## Nb4CN [I-4m2]
DFT-PBEsol results
resistivity times mean free path, ρλ (in the basal plane): 9.895 10⁻¹⁶ Ω m²
resistivity times mean free path, ρλ (along c): 22.93 10⁻¹⁶ Ω m²
Poisson's ratio (Hill average): 0.327
longitudinal speed of sound in a polycrystal: 6.372 km/s
transverse speed of sound in a polycrystal: 3.231 km/s
elastic Debye temperature: 450.2 K

## YLaSeTe [#160]
DFT-r2SCAN results
resistivity times mean free path, ρλ (in the basal plane): 25.22 10⁻¹⁶ Ω m²